According to PBEsol+DMFT, TaTiMn4B2 [Amm2] (+2.4% uniaxial strain along [100], other dimensions held) has a γ of 35.232 mJ/(mol K²).
At the PBEsol+DMFT level, RuZrVN2 [R3m] shows a γ of 25.935 mJ/(mol K²).
At the PBEsol+DMFT level, Hf5Mn4Co [P4/mmm] (at the lattice parameters of Hf5Ru4Co) shows a γ of 50.60 mJ/(mol K²).
According to PBEsol+DMFT, CrB-type VB (biaxially strained by -1.2% in the (100) plane) has a γ of 1.756 mJ/(mol K²).
At the PBEsol+DMFT level, TiMoGe2Si2 [F222] shows a γ of 5.736 mJ/(mol K²).
According to PBEsol+DMFT, W5MoN6 [P3m1] (+1% biaxial strain in the (0001) plane) has a γ of 20.57 mJ/(mol K²).
According to PBEsol+DMFT, HfV3CN2 [Imm2] has a γ of 16.975 mJ/(mol K²).
At the PBEsol+DMFT level, Ni2Pd2Au [Pmmm] (1 + 1 superlattice) shows a γ of 57.30 mJ/(mol K²).
According to PBEsol+DMFT, Hf2VS3Se3 [R3] has a γ of 53.937 mJ/(mol K²).
At the PBEsol+DMFT level, Ti3V2N4 [C2/m] (pressure: 4 GPa) shows a γ of 5.625 mJ/(mol K²).
According to PBEsol+DMFT, V3Cr2W7 [Immm] has a γ of 14.40 mJ/(mol K²).
At the PBEsol+DMFT level, RuNi [P-3m1] shows a γ of 10.096 mJ/(mol K²).
According to PBEsol+DMFT, HfVMo2N4 [P3m1] (+0.5% biaxial strain in the (0001) plane) has a γ of 16.240 mJ/(mol K²).
According to PBEsol+DMFT, RuTi [R-3m] has a γ of 1.316 mJ/(mol K²).
According to PBEsol+DMFT, AlB2-type CrB2 (biaxially strained by +3% in the (0001) plane) has a γ of 9.408 mJ/(mol K²). Experiment gives unstrained CrB2 (P6/mmm) a Sommerfeld coefficient of 13.59 mJ/(mol K²).
According to PBEsol+DMFT, NbVP8 [C2] has a γ of 15.16 mJ/(mol K²).
According to PBEsol+DMFT, D1a WNi4 has a γ of 13.710 mJ/(mol K²).
According to PBEsol+DMFT, Co2Ti3Ge4 [C2/m] has a γ of 14.328 mJ/(mol K²).
At the PBEsol+DMFT level, Ta2IrCo3 [R-3m] shows a γ of 38.412 mJ/(mol K²).
At the PBEsol+DMFT level, Ti8CN [Fm-3m] shows a γ of 42.02 mJ/(mol K²).
According to PBEsol+DMFT, TiSe2 [P63mc] (biaxially strained by -0.8% in the (0001) plane) has a γ of 2.565 mJ/(mol K²).
According to PBEsol+DMFT, Fe3Sn [P63/mmc] has a γ of 146.60 mJ/(mol K²).
According to PBEsol+DMFT, PdNi2Sn4 [R-3m] has a γ of 6.356 mJ/(mol K²).
At the PBEsol+DMFT level, PdNi [P3m1] shows a γ of 34.56 mJ/(mol K²).